At the r2SCAN+rVV10 level, CsNa₂AlSb₂ [Ibam, No. 72] shows a Na quadrupolar coupling magnitude of 3.74 MHz, a highest nuclear quadrupole resonance frequency of sodium of 1.93 MHz, a Vzz(Al) of -0.47 ×10²¹ V/m², an aluminum electric field gradient (EFG) asymmetry parameter of 0.96, an Al quadrupolar coupling magnitude of 1.66 MHz and a highest nuclear quadrupole resonance frequency of aluminum of 0.442 MHz.

At the r2SCAN+U level, BaSrCeCrO6 [P1] shows a Sr quadrupolar coupling magnitude of 15.0 MHz, a highest nuclear quadrupole resonance frequency of strontium of 2.48 MHz, a Vzz(Cr) of -8.09 ×10²¹ V/m², a chromium electric field gradient (EFG) asymmetry parameter of 0.10, a Cr quadrupolar coupling magnitude of 29.3 MHz and a highest nuclear quadrupole resonance frequency of chromium of 14.7 MHz.

According to r2SCAN+rVV10, C₁₁H₁₅ClN₄O [P1̄, No. 2] has a Cl quadrupolar coupling magnitude of 67.4 MHz and a highest nuclear quadrupole resonance frequency of chlorine of 33.8 MHz.

According to r²SCAN, Ba4Bi3MgO12 [Im-3m] has a Bi quadrupolar coupling magnitude of 294 MHz, a highest nuclear quadrupole resonance frequency of bismuth of 49.0 MHz and a Vzz(Mg) of 0.00 ×10²¹ V/m².

According to r2SCAN+U, Sr2InWO6 [P21/c] has an In quadrupolar coupling magnitude of 132 MHz, a highest nuclear quadrupole resonance frequency of indium of 22.0 MHz, a Vzz(W) of 9.24 ×10²¹ V/m² and a tungsten electric field gradient (EFG) asymmetry parameter of 0.13.

According to r²SCAN, LaRu₂Al₂B [P4/mmm, No. 123] has a Ru quadrupolar coupling magnitude of 62.3 MHz, a highest nuclear quadrupole resonance frequency of ruthenium of 17.5 MHz, a Vzz(Al) of -0.43 ×10²¹ V/m², an aluminum electric field gradient (EFG) asymmetry parameter of 0.00, an Al quadrupolar coupling magnitude of 1.52 MHz and a highest nuclear quadrupole resonance frequency of aluminum of 0.455 MHz.

At the r²SCAN level, LaAlO3 [Imma] shows an Al quadrupolar coupling magnitude of 0.140 MHz and a highest nuclear quadrupole resonance frequency of aluminum of 0.038 MHz.

According to r2SCAN+rVV10, SrCaCdBiAs [Cmc2₁, No. 36] has a Bi quadrupolar coupling magnitude of 389 MHz, a highest nuclear quadrupole resonance frequency of bismuth of 64.5 MHz, a Vzz(As) of 10.8 ×10²¹ V/m², an arsenic electric field gradient (EFG) asymmetry parameter of 0.34, an As quadrupolar coupling magnitude of 81.3 MHz and a highest nuclear quadrupole resonance frequency of arsenic of 41.4 MHz.